Computed values

formula  symmetry  method  result
trigonal PtB (platinum monoboride)  P-3m1  DFT (PBEsol)  cell volume (4 atoms) 45.61 Å³; volume per atom 11.40 Å³
tetragonal CoPt<sub>2</sub>  I4<sub>1</sub>/amd  DFT (r2SCAN)  cell volume 340.3 Å³; number of atoms in the cell 24
geikielite (magnesium titanate)  R-3  PET-MAD-S 1.6+D3(BJ) (machine-learned potential)  cell volume (hexagonal axes, Z = 6) 303.1 Å³
rhombohedral Cs<sub>3</sub>Ag<sub>3</sub>Sb<sub>2</sub>  R-3m  PET-OMAD-S (machine-learned potential)  cell volume (hexagonal axes, 24 atoms) 853.6 Å³; volume per atom 35.57 Å³